Computed values

* niobium indium boride Nb2InB (P63/mmc): phonons alone in r2SCAN, at 300 K electron λ_mfp (300 K, r2SCAN, any SOC correction applied) 15.5 nm, intrinsic (phonon-limited) resistivity ρ_e-ph at T = 300 K (r²SCAN plus SOC correction, if any) 21.34 μΩ cm
* Hf4BN3 (Pm-3m): the Boltzmann equation for a metal (on r2SCAN's electron-phonon coupling, with PBEsol's spin-orbit correction) electron λ_mfp (300 K, r2SCAN, any SOC correction applied) 6.3 nm, phonon-limited electrical resistivity at 300 K 22.55 μΩ cm, r2SCAN resistivity of a square wire of width 8 nm at 300 K, including any spin-orbit correction 33.5 μΩ cm, τ_Drude (300 K, r2SCAN, SOC-corrected where applicable) 6.8 fs, resistivity along the most resistive direction divided by that along the least resistive (r²SCAN, any spin-orbit correction included) 1.00, r2SCAN electron-phonon resistivity at 300 K in the lowest-resistivity direction, including any SOC correction 22.55 μΩ cm
* La4GeTe3 (I4/mmm): the Boltzmann equation for a metal (on r2SCAN's electron-phonon coupling, with PBEsol's spin-orbit correction) electron λ_mfp (300 K, r2SCAN, any SOC correction applied) 8.1 nm, intrinsic (phonon-limited) resistivity ρ_e-ph at T = 300 K (r²SCAN plus SOC correction, if any) 29.76 μΩ cm, r2SCAN resistivity of a square wire of width 8 nm at 300 K, including any spin-orbit correction 46.4 μΩ cm, τ_Drude (300 K, r2SCAN, SOC-corrected where applicable) 13.0 fs, ratio of the largest to the smallest principal resistivity 1.28, phonon-limited resistivity along the most conductive direction at 300 K 27.61 μΩ cm
* Ti3Os2Zn (P4/mmm): the Boltzmann equation for a metal (on r2SCAN's electron-phonon coupling, with PBEsol's spin-orbit correction) electron λ_mfp (300 K, r2SCAN, any SOC correction applied) 45.8 nm, phonon-limited electrical resistivity at 300 K 17.30 μΩ cm, r2SCAN resistivity of a square wire of width 8 nm at 300 K, including any spin-orbit correction 73.4 μΩ cm, τ_Drude (300 K, r2SCAN, SOC-corrected where applicable) 84.6 fs, resistivity along the most resistive direction divided by that along the least resistive (r²SCAN, any spin-orbit correction included) 1.06, r2SCAN electron-phonon resistivity at 300 K in the lowest-resistivity direction, including any SOC correction 16.69 μΩ cm
* vanadium iridium carbide V2IrC (P63/mmc): the Boltzmann equation for a metal (on r2SCAN's electron-phonon coupling, with PBEsol's spin-orbit correction) electron λ_mfp (300 K, r2SCAN, any SOC correction applied) 5.0 nm, phonon-limited electrical resistivity at 300 K 22.23 μΩ cm, r2SCAN resistivity of a square wire of width 8 nm at 300 K, including any spin-orbit correction 27.5 μΩ cm, τ_Drude (300 K, r2SCAN, SOC-corrected where applicable) 10.9 fs, resistivity along the most resistive direction divided by that along the least resistive (r²SCAN, any spin-orbit correction included) 1.58, r2SCAN electron-phonon resistivity at 300 K in the lowest-resistivity direction, including any SOC correction 19.52 μΩ cm